First-principles data

r²SCAN+rVV10 gives RbSnPS4 in P21/m a mean electron mass of 0.67 electron masses.
DFT (r2SCAN) gives neutral V_Cu in Sc2Cu2In in P4/mbm, tetragonal (Cu-rich) a unrelaxed formation energy of 0.98 eV and a change of net moment of 0.0 μB.
r²SCAN+rVV10 predicts that C14H16Cl2N2O6 in P-1, triclinic has an energy above hull of 245 meV/atom, a cohesive energy of 4.76 eV/atom and a density of 1.71 g/cm³.
DFT (r2SCAN) predicts that V3Ir4Zn in P4/mmm, tetragonal has a volume of 13.8 Å³ per atom.
DFT (r2SCAN) predicts that LiCa2C3H in P4/mbm has an electrons per atom (filled shells, C 2p) of 3.6, a band centre from the valence band top (filled shells, C 2p) of -4.31 eV, an electrons per atom (filled shells, H 1s) of 1.6 and a band centre from the valence band top (filled shells, H 1s) of -4.32 eV.
DFT (r2SCAN) gives Ir2CuB in Cmcm a shear modulus of 99.7 GPa, a Young's modulus of 266 GPa, a Poisson ratio of 0.33, a density of 16.1 g/cm³, a hydrostatic bulk modulus of 257 GPa and a universal anisotropy index of 1.0.
r²SCAN + spin-orbit coupling predicts that LaMoN3 in R3c (remark: The undoped crystal's own electrons and holes change the coefficient by 10 μV/K or more up to 10¹⁸ per cm³ at 900 K, and the second set's often at heavier doping and lower temperature too. Those values hang on the gap, and on giving electrons and holes the same relaxation time. r2SCAN usually makes a gap too narrow. HSE06 gives these bands a gap of 1.91 eV) has a undoped conductivity over relaxation time (900 K) of 0.0052 ×10¹⁸ per Ω m s.
r²SCAN+U predicts that Fe4As5O13 in P-1, triclinic has an other spins edge below the valence band top of 0.58 eV and an other spins edge above the conduction band bottom of 0.20 eV.
DFT (PBEsol) predicts that PbSn2ZnTe4 in P4mm, tetragonal (at 4 GPa) has a volume of 27.7 Å³ per atom.
DFT (r2SCAN) gives MgNi2Ga in Fm-3m, cubic a unscreened plasma energy of free electrons of 6.69 eV, a lowest plasmon of 15.26 eV, a plasmonic quality −ε1/ε2 at 633 nm of 0.36, a sunlight absorbed by an opaque piece of 39 %, a daylight through a 10 nm film of 42 % and a mean interband ε2 from 800 to 2500 nm of 8.8.
r²SCAN with HSE06 band edges gives V_Cd in ordered Cd0.2Zn0.8S in P3m1, trigonal (site 1a at 0 0 0.21) (remark: further charges may be stable) a transition level above valence band (+2/0) of 0.13 eV, a transition level below conduction band (+2/0) of 2.44 eV, a transition level above valence band (-1/-2) of 1.13 eV and a transition level below conduction band (-1/-2) of 1.43 eV.
r²SCAN+rVV10 gives La2SnSe in Cmcm, orthorhombic an electrons per atom (filled shells, Sn 5p) of 2.7, a band centre from the Fermi level (filled shells, Sn 5p) of -2.11 eV, an electrons per atom (filled shells, Se 4p) of 4.5 and a band centre from the Fermi level (filled shells, Se 4p) of -4.34 eV.
r²SCAN with HSE06 band edges gives interstitial H in Ca3Al3NbSi2O14 in P321 (in the growth that favours it most) a formation energy with Fermi level at valence band top (charge +1) of -2.43 eV, a formation energy with Fermi level at valence band top (charge 0) of 1.79 eV and a formation energy with Fermi level at valence band top (charge -1) of 6.78 eV.
r²SCAN + spin-orbit coupling gives Ti2FeCoSb2 in P-4m2 an orbital moments (spins along c, Ti) of -0.006 μB and an orbital moments (spins along a, Ti) of -0.007 μB.
vdW-DF3-opt2 predicts that Mg2ScZn in F-43m has a density of states within about 0.2 eV of the Fermi level of 0.455 states/eV per atom and a mean Fermi velocity of 5.735 10⁵ m/s.
r²SCAN+rVV10 gives SrSbAs in Pm a nearest neighbours (Sb–As) of 2.70 Å, a nearest neighbours (Sr–As) of 3.26 Å and a nearest neighbours (Sr–Sb) of 3.28 Å.